Computed values

## Ba2Zn2I in R-3m
r2SCAN+rVV10 results
energy width of the hyperbolic regime: 0.00 eV
chroma C*: 28
CIELAB lightness: 71
a* (+ red, − green): -4
b* value: 27
lowest principal plasma energy: 1.51 eV

## rhombohedral In$_2$SeS in R3m, #160, two-dimensional crystal, 1 layer
PET-OMAD-S+D3(BJ) (machine-learned potential) results
energy of cleavage: 0.48 J/m²